| compound | space group | system | method | remark | result |
|---|---|---|---|---|---|
| CuCd2F8 | C2/m | - | r2SCAN+SOC | - | copper orbital moment m_orb for the [0.53 0 1] spin direction 0.026 μ_B; orbital magnetic moment of copper with spins along the b axis 0.025 μ_B |
| Tl4WO5 | I4/m | - | r2SCAN meta-GGA | - | occupation n_2p per O atom 4.9; normalized first moment of the occupied O 2p projected density of states about the VBM -2.99 eV |
| CsCdP3O9 | Pnma | temperature: 300 K | r2SCAN meta-GGA | - | median speed of heat-carrying phonons 2.1 km s⁻¹ |
| Pt2InSn | P4/mmm | - | DFT (PBEsol) | without LO-TO splitting | highest Γ-point phonon frequency 159 1/cm |
| NbPd | P4/mmm | - | DFT (PBEsol) | - | calculated band gap 0.0 eV |
| I4/mmm Sr2ZnN2(001) on Fm-3m GeTe(100) | - | - | r2SCAN+rVV10 with HSE06 band edges | - | VBO (film relative to the substrate) 0.00353 eV; CBO (film relative to the substrate) 1.34 eV |
| Sm2Mn12P7 | P-6 | - | r2SCAN meta-GGA | - | mean atomic volume 14 Å^3/atom |
| ScHf2Fe3 | P4/mmm | (100) surface plane, outermost layer a half layer of Fe, subsurface ScHf2 | r2SCAN meta-GGA | - | isotropic part of the surface stress tensor (positive for tension) 0.7 N/m |